[r2SCAN meta-GGA] tetragonal FePt2W (space group P4/mmm, tetragonal) (remark: other calculations of this phase find no net moment): net magnetic moment = 3.51 μB per formula unit